[r²SCAN] RhPt6Al (P4/mmm): field gradient Vzz (Rh) = 1.67 ×10²¹ V/m², field gradient's asymmetry (Rh) = 0.00, field gradient Vzz (Al) = -0.45 ×10²¹ V/m², field gradient's asymmetry (Al) = 0.00, quadrupole coupling size (Al) = 1.59 MHz, highest NQR line (Al) = 0.478 MHz
[r²SCAN] Sc2Ag3 (I4/mmm): resistivity times mean free path, ρλ (along c) = 13.09 10⁻¹⁶ Ω m²
[r²SCAN] copper chromium disulfide (CuCrS2) (R3m), temp. 300 K: cubic forces at classical thermal displacements percent of harmonic = 20, four phonon percent of heat carrying phonons scattering = 20, tunnelling percent of conductivity = 7
[rSCAN] Co2AlGe2 (P-3m1): volume = 13.2 Å³/atom
[r²SCAN] Sr4CrFeO6 (C2/m), +0.8% uniaxial strain parallel to [001]: longest distance from Sr to its first shell of neighbours = 2.655 Å, mean transverse strain = -0.179 %
[r²SCAN] MgNi3B2 (P6422), neutral Ni vacancy, site 3d at 0.5 0 0.5, Ni-rich: unrelaxed formation energy = 2.35 eV, change of net moment = 0.0 μB
[r²SCAN] ScZr2Al2 (P4/mbm): quadrupole coupling size (Zr) = 41.6 MHz, highest NQR line (Zr) = 11.6 MHz, field gradient Vzz (Al) = 1.80 ×10²¹ V/m², field gradient's asymmetry (Al) = 0.04, quadrupole coupling size (Al) = 6.40 MHz, highest NQR line (Al) = 1.92 MHz
[PBEsol+DMFT] FeNi4Cd3 (P4/mmm), in the unit cell of FeNi4Zn3: largest lasting moment of a d shell in the paramagnet = 2.002 μB, largest instantaneous moment of a d shell = 2.421 μB